Simulation summary

Compound, Space group, Functional, Remark, Result
tetragonal PdPt3Zn4, "P4/mmm, no. 123", HSE06, -, conventional cell volume (Z = 1) 113.9 Å³
Al4GeSb2Te, I-42m, HSE06, -, conventional cell volume 449.5 Å³; number of atoms in the cell 16
orthorhombic CuSeSrTe2Y, "Cmcm, no. 63", r2SCAN, -, conventional cell volume (Z = 4) 666.0 Å³
orthorhombic Cs2Mg4SSe3, "Amm2, no. 38", r2SCAN, -, conventional cell volume 608.5 Å³; number of formula units Z 2
BaNiCrS3, Cmcm, r2SCAN, -, conventional cell volume (24 atoms) 478.8 Å³
trigonal Mg2S3Te3Zn4, "P3m1, no. 156", r2SCAN, -, conventional cell volume 302.4 Å³; number of formula units Z 1
AuInSeTe, R3m, MACE-MPA-0 (machine-learned potential), -, conventional cell volume (hexagonal axes) 395.3 Å³; number of atoms in the cell 12; volume per atom 32.94 Å³
orthorhombic IrO4Ta, "Cmmm, no. 65", r2SCAN, -, conventional cell volume 135.5 Å³; number of formula units Z 2
monoclinic MgRu8Zn, "P2/m, no. 10", r2SCAN, -, conventional cell volume 278.6 Å³; number of atoms in the cell 20
monoclinic Nb2O15P4, "P2_1, no. 4", r2SCAN, -, conventional cell volume 590.9 Å³; number of formula units Z 2
MgCd3Zn2Se6, P3m1, r2SCAN+rVV10, -, conventional cell volume 311.7 Å³; number of formula units Z 1; volume per atom 25.97 Å³
Tl4GeS4, Cc, r2SCAN, -, conventional cell volume (Z = 4) 1035 Å³
monoclinic Be2CsI5, "C2, no. 5", HSE06, -, conventional cell volume (Z = 2) 641.8 Å³
BaPd, Pm-3m, r2SCAN, -, conventional cell volume 58.00 Å³; number of formula units Z 1; volume per atom 29.00 Å³
orthorhombic HfNTi2, "Cmmm, no. 65", PBEsol, -, conventional cell volume 115.7 Å³; number of formula units Z 2
monoclinic Ge5N10O6Re4Zn3, "Cm, no. 8", r2SCAN, -, conventional cell volume 585.2 Å³; number of atoms in the cell 56; volume per atom 10.45 Å³
rhombohedral Ir2La6PdRh, "R3, no. 146", r2SCAN, -, conventional cell volume (hexagonal axes) 909.9 Å³; number of formula units Z 3; volume per atom 30.33 Å³
InSnBr3, R-3, PBEsol, -, "conventional cell volume (hexagonal axes, 30 atoms) 1110 Å³"
tetragonal Li5Sn7, "I4mm, no. 107", vdW-DF, -, conventional cell volume 595.3 Å³; number of atoms in the cell 24; volume per atom 24.81 Å³
monoclinic C6H14N4O6, "P2_1/c, no. 14", r2SCAN+D3(BJ), -, conventional cell volume (60 atoms) 504.0 Å³
cubic AuCu4Tb, "F-43m, no. 216", MACE-MPA-0 (machine-learned potential), -, conventional cell volume 366.2 Å³; number of atoms in the cell 24
orthorhombic GePtSe, "Pca2_1, no. 29", r2SCAN, -, conventional cell volume (Z = 4) 223.0 Å³
orthorhombic BaFeTe3, "Cmce, no. 64", r2SCAN, -, conventional cell volume 1431 Å³; number of atoms in the cell 40
rutile VO2, P42/mnm, SevenNet-l3i5 (machine-learned potential), doubtful: it relaxed to a cell whose proportions differ from the given one's by over 8%, conventional cell volume (Z = 2) 61.86 Å³
rhombohedral Al2Ir2La3O12Sr, "R-3, no. 148", r2SCAN, -, conventional cell volume (hexagonal axes) 1403 Å³; number of atoms in the cell 120
orthorhombic S5Tl2, "P2_12_12_1, no. 19", r2SCAN+rVV10, -, conventional cell volume (Z = 4) 719.3 Å³
orthorhombic Au2Ni3Ti, "Cmmm, no. 65", r2SCAN, -, conventional cell volume 161.7 Å³; number of formula units Z 2
Ba6NiPt2, C2/m, r2SCAN+rVV10, -, conventional cell volume 782.8 Å³; number of atoms in the cell 18
trigonal AlGaInSb3, "P3m1, no. 156", PBEsol, -, conventional cell volume 184.9 Å³; number of atoms in the cell 6
monoclinic Bi24HfPb3S4Se12Te12, "Cm, no. 8", r2SCAN, -, conventional cell volume (112 atoms) 3657 Å³
trigonal HfS6Zr2, "P-3m1, no. 164", LDA, -, conventional cell volume 161.9 Å³; number of atoms in the cell 9
rhombohedral CdO6Si2Zn, "R3, no. 146", r2SCAN, -, conventional cell volume (hexagonal axes) 294.2 Å³; number of formula units Z 3